Simulation summary

C16 Al<sub>2</sub>Cu; EAM (force field); lowest optical phonon at the zone centre (negative if imaginary) 62.07 cm⁻¹
anti-K2NiF4-type Ca<sub>4</sub>Bi<sub>2</sub>O, +3.6% [001]/[100] shear strain; PET-OMat-S (machine-learned potential); energy relative to the unstrained cell 2.756 meV/atom; shear stress 0.913 GPa
orthorhombic Ba<sub>2</sub>SiO<sub>4</sub>; r2SCAN; calculated least direct gap 5.40 eV
RbCrReO6 (C2); r²SCAN+U; electron density of states mass 7.5 m_e; effective density of conduction states at 300 K 5.2e+20 per cm³; distance to the next conduction band of its spin 0.67 eV; distance to the conduction bottom of the other spin 0.71 eV; hole mass 5.1 m_e; hole density of states mass 10 m_e
MgAgAu2 (Fm-3m); r2SCAN; mean Bader basin volume (Mg) 5.7 Å³; mean Bader basin volume (Ag) 16.6 Å³; mean Bader basin volume (Au) 23.8 Å³
Mg<sub>2</sub>Cd<sub>3</sub>TeS<sub>4</sub> (I-4m2, tetragonal); r²SCAN+rVV10 shifted to the HSE06 gap; refractive index at long wavelengths 2.28; electronic permittivity 5.21; refractive index at 589 nm 2.46; birefringence at long wavelengths 0.019; birefringence at 589 nm 0.019; onset of direct absorption at 1 per μm 2.02 eV
hexagonal MgB<sub>2</sub>; r²SCAN+rVV10; longitudinal speed of sound 11.0 km/s; transverse speed of sound 6.94 km/s; Debye temperature 1046 K; vs experimental value: Debye temperature 965 K (polycrystal, calorimetric)
ScHfRhZn (P4mm, tetragonal); r2SCAN; elastic constant (C11) 138 GPa; elastic constant (C12) 110 GPa; elastic constant (C13) 98.3 GPa; elastic constant (C33) 165 GPa; elastic constant (C44) 61.6 GPa; elastic constant (C66) 76.8 GPa
Lu2CuPo2O6(SO4)2 (P-1); r²SCAN+U; energy above hull 0.0 meV/atom; density 6.28 g/cm³; formation energy with spin-orbit coupling -1.981 eV/atom
Sc<sub>5</sub>PS<sub>4</sub> (Immm, orthorhombic); r2SCAN; elastic constant (C11) 182 GPa; elastic constant (C12) 35.3 GPa; elastic constant (C13) 93.8 GPa; elastic constant (C22) 252 GPa; elastic constant (C23) 35.2 GPa; elastic constant (C33) 181 GPa
FePtSbO<sub>6</sub> (P-31c, trigonal); r²SCAN+U; sizes of spin moments (with spin-orbit coupling, Fe) 4.05 μB
LaInS3 (Pnma), at 300 K; r2SCAN; cubic forces at classical thermal displacements percent of harmonic 18; four phonon percent of heat carrying phonons scattering 5; tunnelling percent of conductivity 16
K<sub>3</sub>Pd<sub>3</sub>P<sub>2</sub> (R-3m, rhombohedral); r2SCAN; interband ε2 (0.5 eV) 26; interband ε2 (0.75 eV) 20; interband ε2 (1 eV) 12; interband ε2 (1.25 eV) 9.8; interband ε2 (1.5 eV) 8.8; interband ε2 (2 eV) 3.9
stibnite Sb<sub>2</sub>S<sub>3</sub> (Pnma, orthorhombic), point defect Sn<sub>Sb</sub>, 4c site (0.35, 0.25, 0.96), most favorable growth conditions for this defect; r²SCAN+rVV10 with HSE06 band edges (remark: further charges may be stable); formation energy with Fermi level at valence band top (charge +1) -0.06 eV; formation energy with Fermi level at valence band top (charge 0) 0.69 eV; formation energy with Fermi level at valence band top (charge -1) 1.25 eV
Fr4O5At (I4); r²SCAN+rVV10; electrons per atom (filled shells, O 2p) 5.1; band centre from the valence band top (filled shells, O 2p) -1.76 eV; electrons per atom (filled shells, At 6p) 1.9; band centre from the valence band top (filled shells, At 6p) -4.90 eV
K2NiF4-type Ba<sub>2</sub>PbO<sub>4</sub>, electrons in the conduction band; HSE06 with spin–orbit coupling; highest power factor over relaxation time (with a coefficient of at least 100 microvolt per K, 900 K) 14 ×10¹⁰ W/(m K² s)